Simulation summary

Task: estimate the r2SCAN result for ScCuAl₄ (P4/mmm, #123).
Answer: resistivity ρ at 300 K 12.0 micro-ohm cm

Task: estimate the PBEsol result for Zr₃CN₂ (P3̄m1, #164) (in the unit cell of Ti₃CN₂).
Answer: resistivity ρ at 300 K 6.1 micro-ohm cm

Task: estimate the r2SCAN result for NiCu₃ (Pm3̄m, #221).
Answer: resistivity ρ at 300 K 3.0 micro-ohm cm
Experimentally, Cu0.75Ni0.25 (alloy, Fm-3m) has a resistivity of 30.6 μΩ cm (polycrystal, 293 K, annealed, nominal composition).

Q: What does r2SCAN give for Zr₅Sn₃N (P6₃/mcm, #193)?
A: The resistivity ρ at 300 K is 80.0 micro-ohm cm.